Computed values

Calculations on Nb2PTe2 (R-3m) with r2SCAN+rVV10 yield a magnetic moment of 0.00 μB/formula unit. Calculations on SnGeO2F4 (P21/c) with r2SCAN+rVV10 yield a net magnetic moment of 0.00 μB/formula unit. With r²SCAN, we obtain for Os2Rh2Ir (R-3m) a magnetic moment of 0.00 μB/formula unit. With r²SCAN, we obtain for Hg8Sb3O4F15 (P1) a total magnetic moment of 0.00 μB per formula unit.